First-principles data

| compound | symmetry | case | method | result |
|---|---|---|---|---|
| Zr2MnAg | P4/mmm | - | r2SCAN meta-GGA | ρλ along the worst axis 11.6 ×10⁻¹⁶ Ω m²; charge-current spin polarization Pj 38 % |
| ZnSiAsP | Cc | - | r2SCAN meta-GGA | cV(298 K) 0.434 J g⁻¹ K⁻¹ |
| Ba3Ga2GeSi | Imm2, orthorhombic | - | r2SCAN meta-GGA | modulus of rigidity (G) 24.3 GPa; elastic modulus 59.9 GPa; Poisson's ratio σ 0.23; crystal density 5.00 g cm⁻³; modulus of hydrostatic compression 37.1 GPa; universal anisotropy index A^U 0.55 |
| Ba2CuAl | R3m | - | r2SCAN meta-GGA | calculated electronic band gap 0.00 eV |
| L12 YAl3 | Pm-3m | (211) surface | r2SCAN meta-GGA | surface energy σ 1.11 J/m^2 |
| Y2Cu4Bi5 | I4/mmm, tetragonal | - | PET-OMAD-S (machine-learned potential) | elastic stiffness constant C11 106.3 GPa; elastic stiffness constant C12 50.34 GPa; elastic stiffness constant C13 56.90 GPa; elastic stiffness constant C33 86.38 GPa; elastic stiffness constant C44 -4.33 GPa |
| Sr4Ca2Pb2Mg3NiW4O24 | P-1 | - | r2SCAN meta-GGA | incompressibility 147 GPa |
| In4NPSb2 | I-4, tetragonal | - | r2SCAN meta-GGA | largest normal-mode wavenumber at the simulation cell's Brillouin-zone center 470.7 cm^-1 |